Computed values

[r2SCAN+U] NiVF4 (Pmna): conventional cell volume = 178.3 Å³, number of atoms in the cell = 12, volume per atom = 14.86 Å³
[PET-OMat-S (machine-learned potential)] tetragonal tungstia (P-421m): conventional cell volume (Z = 4) = 229.6 Å³
[r2SCAN meta-GGA] antiperovskite Lu3InN (Pm-3m): conventional cell volume = 101.0 Å³, number of formula units Z = 1
[r2SCAN meta-GGA] LiCu6Al (P-6m2): conventional cell volume (Z = 1) = 94.64 Å³